{"formula": "Y4BiAs2Se", "sg": "P2/m", "xc": "r²SCAN+rVV10", "yttrium 4d occupation number per atom": 2.0, "bismuth 6s occupation number per atom": 1.6, "DOS-weighted average of E − EF over occupied Bi 6s states [eV]": -11.27, "bismuth 6p occupation number per atom": 3.8, "DOS-weighted average of E − EF over occupied Bi 6p states [eV]": -2.63, "arsenic 4s occupation number per atom": 1.5}
{"formula": "Ba2SiTe2Se2", "sg": "No. 11", "case": "at T = 300 K", "xc": "r²SCAN+rVV10", "median mean free path of heat carriers [nm]": 18, "κ-weighted median phonon speed [km/s]": 1.6, "τ_median of heat-conducting phonons [ps]": 10}